DFT results

GGA-PBEsol gives a neutral Se vacancy (site 1 of 3) in Tl2SiSe3 [P-1] (36-atom cell) a calculated widest gap near the Fermi level of 1.361 eV and a calculated gap between filled and empty levels of 1.361 eV. As measured, undoped Tl2SiSe3 (phase not stated) has a band gap of 2.1 eV.
HISS predicts that RbKAuSb [Ama2, no. 40] has a calculated widest gap near the Fermi level of 1.659 eV and a calculated gap between filled and empty levels of 1.659 eV.
r²SCAN predicts that Pb₃CdSnS₅ [Cm, no. 8] has a calculated widest gap near the Fermi level of 0.620 eV and a calculated gap between filled and empty levels of 0.620 eV.
HSE06 predicts that substitutional Bi on the Hg site in HgZnSe₂ [I4̄2d, no. 122] (1 in every 10 substituted) has a calculated widest gap near the Fermi level of 1.193 eV and a calculated gap between filled and empty levels of 0.000 eV.